Within r2SCAN, Lu₅Y₅Ni₄Pt₄Cu₂Pb₂Sb₈ (I4̄) is found to have a magnetic moment of 0.00 μB per formula unit.

Within PBE, Sc₄CrB₃ (P6₃/mmc) is found to have a magnetic moment of 0.00 μB per formula unit.

Eu₂UO₅ (C2/c) was studied in r2SCAN, where its net magnetic moment equals 14.0 μB per formula unit.

Fe₂Co₃PdNi₂ (Pmmm) was studied in r2SCAN (remark: another spin order may be lower), where its total spin moment equals 12.97 μB per formula unit.

Within HSE06, PtNi7 (Fm-3m) is found to have a total spin moment of 7.11 μB/formula unit.

RhPd₂ (P3̄m1) was studied in PBEsol, where its magnetic moment per formula unit equals 0.00 μB.

Within r²SCAN+rVV10, PrBr3 (P63/m) (remark: 4f moments left out) is found to have a magnetic moment of 0.00 μB per formula unit.

Within r2SCAN, RbCl3 (I4/mcm) is found to have a net magnetic moment of 0.00 μB/formula unit.

Within r²SCAN+rVV10, TaRe₂Te₃ (Pm) is found to have a magnetic moment of 0.00 μB/formula unit.

EuPd₂Cd₂ (I4/mmm) was studied in r2SCAN, where its total magnetic moment equals 7.01 μB/formula unit.

lithium tetrafluoroaurate (P4₂/m) was studied in r2SCAN, where its net magnetic moment equals 0.00 μB/formula unit.

Mg2GeSiN4 (Pmn21) was studied in r²SCANh, where its total magnetic moment equals 0.00 μB per formula unit.

NiCu₃ (P6̄m2) was studied in LDA, where its total spin moment per formula unit equals 0.00 μB.

InSiS₃ (P1) was studied in r2SCAN, where its net moment per formula unit equals 0.00 μB.

C₈H₇ONS (Pc) was studied in r²SCAN+D4, where its total magnetic moment equals 0.00 μB per formula unit.

Within r²SCAN+rVV10, V2O3H(OH)2 (C2/m) is found to have a magnetic moment of 3.0 μB/formula unit.